crystal, symmetry, system, functional, remark, energy of formation [eV]
HfPtGe, "P31m, no. 157", "neutral vacancy on the germanium sublattice (next to 3 Hf and 6 Pt), 27-atom cell, from the pure elements", GGA-PBEsol, -, 0.9
Tl2SiSe3, P-1, "neutral Se vacancy (site 2 of 3), 36-atom cell, from the pure elements", optB86b-vdW, doubtful: it includes the strain energy of another functional's geometry, 1.9
Zr2TiRuN4, "P2_1/m, no. 11", "neutral vacancy on the nitrogen sublattice (next to 3 Ti and 3 Zr), 32-atom cell, from the pure elements", r²SCAN, -, 3.6
Mg2Pb3S3Se2, "Cm, no. 8", "neutral vacancy on the lead sublattice (site 2 of 3), 30-atom cell, from the pure elements", r²SCAN, doubtful, 2.3
Sr2Zn3O5, Immm, "neutral O vacancy (site 3 of 3), 50-atom cell, from the pure elements", SevenNet-l3i5 (machine-learned potential), -, 3.6
CrB-type VB, -, "neutral vacancy on the vanadium sublattice, V-rich", r²SCAN, -, 4.9
LaPd5Al2, "I4/mmm, no. 139", "neutral vacancy on the lanthanum sublattice, 32-atom cell, from the pure elements", MACE-MPA-0 (machine-learned potential), -, 3.6
ordered PbS0.25Se0.25Te0.5, "Pm, no. 6", "neutral antisite sulfur on the selenium sublattice, 32-atom cell, from the pure elements", MACE-MPA-0 (machine-learned potential), -, 0.1